Calculated properties

crystal & space group & functional & remark & ΔH_mix relative to Ge3SSeTe (Cm) and Sn3SSeTe (Cm) [meV per atom] \\
\hline
Sn5GeS2Se2Te2 & Cm & r²SCAN & doubtful: the cell and its end members may not have kept one structure & 11.34 \\